Calculations on ZrHfN2 (space group R3m) with DFT (PBEsol) yield a Debye temperature (elastic) of 427.6 K.
With DFT (PBEsol), we obtain for hexagonal SnPt a Debye temperature (elastic) of 236.1 K.
With DFT (PBEsol), we obtain for In4PAs3 (space group Pm) (remark: doubtful) a Debye temperature (elastic) of 229.9 K.
Measurements on unstrained Cu2Mg (C15, Fd-3m) find a Debye temperature of 332 K. With DFT (r2SCAN), we obtain for Cu2Mg (space group P6/mmm) (same cell size and shape as LaCu2) a Debye temperature (elastic) of 155.6 K.
Calculations on SnHfO4 (space group Cmmm) with DFT (PBEsol) yield a Debye temperature (elastic) of 495.8 K.
When Os (P63/mmc) at ambient pressure is measured, the Debye temperature is 500 K (0 K). Calculations on hcp Os (at 3 gigapascals) with DFT (PBEsol) yield a Debye temperature (elastic) of 489.3 K.
With DFT (PBEsol), we obtain for SnSi3 (space group P3m1) ((0001)-plane biaxial strain: -2.4%) a Debye temperature (elastic) of 379.5 K.
With DFT (r2SCAN), we obtain for AgRhCu2 (space group P3m1) a Debye temperature (elastic) of 323.1 K.
Calculations on Al2CoRu (space group P4/mmm) with DFT (PBEsol) yield a Debye temperature (elastic) of 577.9 K.
With PET-MAD-S 1.6 (machine-learned potential), we obtain for SnBiSbTe4 (space group C2/m) a Debye temperature (elastic) of 139.0 K.
With DFT (PBEsol), we obtain for ilmenite-type MgGeO3 (at 8 gigapascals) a Debye temperature (elastic) of 729.6 K.
Calculations on chalcopyrite GaLiTe2 (space group I-42d) (at 1 gigapascals) with DFT (PBEsol) yield a Debye temperature (elastic) of 174.8 K.
Experimentally, Au (Fm-3m) has a Debye temperature of 175 K (Bloch-Grüneisen fit to resistivity). Calculations on 4H-Au (space group P63/mmc) with DFT (PBEsol) yield a Debye temperature (elastic) of 157.2 K.
With DFT (r2SCAN), we obtain for δ′-Al3Li a Debye temperature (elastic) of 597.1 K.
Calculations on SnSiO3 (space group R-3) with DFT (PBEsol) yield a Debye temperature (elastic) of 395.9 K.
With PBE+D3(BJ), we obtain for AlBaSi (space group P-6m2) a Debye temperature (elastic) of 353.8 K.
Experiment gives ZnS (cubic, F-43m) a Debye temperature of 330 K. With DFT (PBEsol), we obtain for rocksalt ZnS (space group Fm-3m) a Debye temperature (elastic) of 417.9 K.
Experimentally, unstrained GaSb (F-43m) has a Debye temperature of 266 K (referred to 0 K). Calculations on zincblende GaSb (space group F-43m) (+2% strain applied along the [001] axis) with DFT (PBEsol) yield a Debye temperature (elastic) of 253.2 K.
Calculations on NiAs-type PtSb with AM05 yield a Debye temperature (elastic) of 189.2 K.
Calculations on Cu2ICl (space group P-4m2) with PET-OMAD-S (machine-learned potential) yield a Debye temperature (elastic) of 189.9 K.
In experiments on Mg (P63/mmc), the Debye temperature is 400 K (calorimetric, low-temperature limit). With DFT (PBEsol), we obtain for hcp Mg (space group P63/mmc) a Debye temperature (elastic) of 387.0 K.
With DFT (r2SCAN), we obtain for TiRhAl2 (space group P-6m2) a Debye temperature (elastic) of 498.7 K.
Calculations on ScSi2NbTe8 (space group Cm) with PET-OMAD-S (machine-learned potential) yield a Debye temperature (elastic) of 194.6 K.
With PET-OMAD-S (machine-learned potential), we obtain for Ni2ZrSi2 (space group Fmmm) a Debye temperature (elastic) of 449.6 K.
With DFT (PBEsol), we obtain for ScCaSiH (space group P-6m2) a Debye temperature (elastic) of 404.4 K.
Calculations on YKS2 (space group R-3m) with DFT (PBEsol) yield a Debye temperature (elastic) of 347.4 K.
With DFT (PBEsol), we obtain for AgIr2W (space group P4/mmm) a Debye temperature (elastic) of 327.1 K.
Calculations on AlBAs2 (space group P-4m2) with DFT (PBEsol) yield a Debye temperature (elastic) of 476.3 K.
Experimentally, HgS (phase not stated) has a Debye temperature of 152 K (calorimetric, extrapolated to 0 K). Calculations on HgS (space group Cmc21) with DFT (PBEsol) yield a Debye temperature (elastic) of 164.7 K.
With PET-OMat-S+D3(BJ) (machine-learned potential), we obtain for Ga2AlP2N (space group Cm) a Debye temperature (elastic) of 499.8 K.
With DFT (PBEsol), we obtain for AlCuWTi (space group F-43m) a Debye temperature (elastic) of 295.5 K.
Calculations on MgZnSe2 (space group P3m1) with DFT (PBEsol) yield a Debye temperature (elastic) of 244.4 K.